Computed values

DFT (r2SCAN) run on IrRh3 (space group Cmmm) finished: formation energy = -0.01 eV per atom